| Compound | Symmetry | Functional | Result |
|---|---|---|---|
| trigonal Ti₂Nb₃WN₆ | P3m1 | PBEsol | conventional cell volume 119.8 Å³; number of formula units Z 1; volume per atom 9.987 Å³ |
| orthorhombic PdSn | - | r2SCAN | unit cell volume 156.2 Å³; number of formula units Z 4; volume per atom 19.52 Å³ |
| SrHfO3 | P63/mmc | r2SCAN | unit cell volume 435.4 Å³; number of formula units Z 6 |
| CoCu3Al | I4mm | r2SCAN | unit cell volume 119.8 Å³; number of formula units Z 2; volume per atom 11.98 Å³ |
| orthorhombic BaLuScTe₄ | Pnma | r²SCAN+rVV10 | unit cell volume 920.4 Å³; number of formula units Z 4; volume per atom 32.87 Å³ |
| orthorhombic Tm₃AlO₆ | Cmc2₁ | r2SCAN | volume of the unit cell (Z = 4) 494.8 Å³; volume per atom 12.37 Å³ |
| tetragonal Zn₂HgS₂Te | I4̄m2 | Stillinger-Weber (force field) | volume of the conventional unit cell 293.9 Å³; number of formula units Z 2 |
| orthorhombic HfTaCN | Pmma | r2SCAN | cell volume V (Z = 2) 91.43 Å³ |
| triclinic TaRe₇Te₈Se₈Cl₃₂ | P1 | HSE06+D3 | unit cell volume (Z = 1) 1501 Å³ |
| cubic Rb₂LiBiF₆ | Fm3̄m | r2SCAN | volume of the unit cell (40 atoms) 650.6 Å³ |
| WMoRu5Ag | Amm2 | PET-MAD-S 1.6 (machine-learned potential) | unit cell volume 228.7 Å³; number of atoms in the cell 16 |
| 15R-silicon carbide | - | PBE | cell volume V (hexagonal axes, 30 atoms) 322.8 Å³ |
| orthorhombic vanadium(III) phosphate | Cmcm | r2SCAN | volume of the unit cell (24 atoms) 256.8 Å³; volume per atom 10.70 Å³ |
| tetragonal Sr₂MnHfO₆ | I4/m | r²SCAN+U | unit-cell volume 245.2 Å³; number of atoms in the cell 20 |
| Cd2AsCl | I-42d | HISS | cell volume (16 atoms) 468.9 Å³ |
| Mn2O(PO4) | C2/c | r²SCAN+U | unit-cell volume (Z = 8) 721.9 Å³; volume per atom 11.28 Å³ |
| tetragonal ordered ZnSe₀.₅Te₀.₅ | P4̄m2 | PET-OMAD-S (machine-learned potential) | unit cell volume (4 atoms) 100.5 Å³ |
| cubic PdIn₂ | Fm3̄m | PBEsol | unit cell volume (12 atoms) 256.7 Å³ |
| orthorhombic V₂W₃C₅ | Amm2 | MACE-MPA-0 (machine-learned potential) | conventional cell volume (Z = 2) 198.8 Å³ |
| tetragonal K₂MgSiS₄ | I4̄2m | r2SCAN | volume of the unit cell 375.6 Å³; number of formula units Z 2; volume per atom 23.47 Å³ |
| tetragonal La₂AuGa₄Al₃ | P4̄m2 | r2SCAN | cell volume V (Z = 1) 204.7 Å³ |
| rock-salt sodium iodide | - | PET-OMAD-S (machine-learned potential) | unit cell volume 263.2 Å³; number of formula units Z 4; volume per atom 32.90 Å³ |
| Li2UF6 | P321 | r²SCAN+U | cell volume (9 atoms) 98.64 Å³; volume per atom 10.96 Å³ |
| rhombohedral KYS₂ | R3̄m | r²SCAN+D3(BJ) | conventional cell volume (hexagonal axes) 304.7 Å³; number of formula units Z 3 |